First-principles data

HSE06 predicts that Mg on Si's site next to Si on N's site in beta-Si3N4 (space group P63/m) has a binding energy (positive if they attract) (Mg_Si(0) + Si_N(+2) + h⁺ → Mg_Si–Si_N(+3)) of 9.04 eV, a binding energy (positive if they attract) (Mg_Si(0) + Si_N(+1) → Mg_Si–Si_N(+1)) of 5.30 eV, a binding energy (positive if they attract) (Mg_Si(-1) + Si_N(+1) → Mg_Si–Si_N(0)) of 2.81 eV, a binding energy (positive if they attract) (Mg_Si(-2) + Si_N(+1) → Mg_Si–Si_N(-1)) of 0.59 eV, a binding energy (positive if they attract) (Mg_Si(-2) + Si_N(0) → Mg_Si–Si_N(-2)) of 0.31 eV and a binding energy (positive if they attract) (Mg_Si(-2) + Si_N(-1) → Mg_Si–Si_N(-3)) of -1.15 eV. HSE06 gives the vacancy–Al complex (VO–AlGa) in monoclinic gallium sesquioxide (remark: Al_Ga–v_O(+2) has rearranged away from the named sites) a binding energy (positive if they attract) (Al_Ga(0) + v_O(+2) → Al_Ga–v_O(+2)) of 0.04 eV. PBE0 predicts that Al on Zr's site next to Si on Hf's site in HfZrO4 (space group Pc) (an ordered alloy) (remark: the host may rearrange around Al_Zr–Si_Hf(+2); the host may rearrange around Al_Zr(+1)) has a binding energy (positive if they attract) (Al_Zr(+1) + Si_Hf(+1) → Al_Zr–Si_Hf(+2)) of 0.78 eV. r²SCAN predicts that the Sn–N complex (SnGa–NO) in indium gallium zinc oxide (space group P2/m) (alloy in an ordered configuration) (remark: the host may rearrange around N_O–Sn_Ga(+3); the host may rearrange around N_O(+2)) has a binding energy (positive if they attract) (N_O(+2) + Sn_Ga(+1) → N_O–Sn_Ga(+3)) of -0.77 eV. PBE0 predicts that the H–As complex (H_i–As_Si) in quartz (silicon(IV) oxide) (space group P3_221) has a binding energy (positive if they attract) (As_Si(-1) + H_i(+1) → As_Si–H_i(0)) of 3.28 eV and a binding energy (positive if they attract) (As_Si(-1) + H_i(-1) → As_Si–H_i(-2)) of -0.42 eV. r²SCAN gives Y on Hf's site next to interstitial Cu in monoclinic HfO2 (space group P21/c) a binding energy (positive if they attract) (Y_Hf(-1) + Cu_i(+3) → Y_Hf–Cu_i(+2)) of 0.86 eV, a binding energy (positive if they attract) (Y_Hf(-1) + Cu_i(+2) → Y_Hf–Cu_i(+1)) of 0.60 eV, a binding energy (positive if they attract) (Y_Hf(-1) + Cu_i(+1) → Y_Hf–Cu_i(0)) of 0.34 eV and a binding energy (positive if they attract) (Y_Hf(-1) + Cu_i(-1) → Y_Hf–Cu_i(-2)) of -0.01 eV.